Simulation summary

formula & space group & method & result \\
\hline
ordered PtGe$_{0.5}$Si$_{0.5}$ & #26 & WC & conventional cell volume 126.7 Å³; number of atoms in the cell 8 \\
L12 LaPd$_3$ & - & MACE-MPA-0 (a learned potential that was trained on PBE), at its own relaxed structure and not DFT's & conventional cell volume (Z = 1) 76.80 Å³ \\
KBiTi$_2$O$_6$ & #225 & r2SCAN meta-GGA & conventional cell volume 471.4 Å³; number of formula units Z 4 \\
Cs$_2$Cd$_2$O$_3$ & #14 & r2SCAN meta-GGA & conventional cell volume 289.8 Å³; number of atoms in the cell 14 \\
Tl2SnAs2S6 & P-3 & rev-vdW-DF2 & conventional cell volume 282.3 Å³; number of formula units Z 1; volume per atom 25.66 Å³ \\
Sc$_2$In$_2$Al$_3$N$_7$ & #8 & HSE06 hybrid DFT & conventional cell volume (28 atoms) 293.3 Å³; volume per atom 10.47 Å³ \\
potassium cobalt fluoride (KCoF$_3$) & #123 & PET-OMat-S (machine-learned potential) & conventional cell volume (5 atoms) 70.02 Å³ \\
CsInSe$_2$ & #119 & r2SCAN+rVV10 & conventional cell volume 259.4 Å³; number of atoms in the cell 8 \\